Simulation summary

crystal, space group, functional, result
cubic Sr2TiSnO6, Fm-3m, DFT-PBE, cell volume 528.9 Å³; number of atoms in the cell 40
B2 CoGa, Pm-3m, PET-OMat-S (machine-learned potential), cell volume (Z = 1) 23.96 Å³
L-Mg2NF, -, OFR2, cell volume 173.3 Å³; number of atoms in the cell 16; volume per atom 10.83 Å³
LiBO2, P21/c, r2SCAN+rVV10, cell volume 142.9 Å³; number of atoms in the cell 16
gamma-GeSe, -, r2SCAN+rVV10, cell volume (Z = 4) 189.7 Å³
rhombohedral PdCrO2, R-3m, B3LYP, cell volume (hexagonal axes) 139.1 Å³; number of atoms in the cell 12
orthorhombic Ca2In2I5Cl, Amm2, vdW-DF-cx, cell volume 730.2 Å³; number of formula units Z 2
orthorhombic FrAgS, Cmcm, DFT-PBEsol, cell volume (Z = 4) 445.8 Å³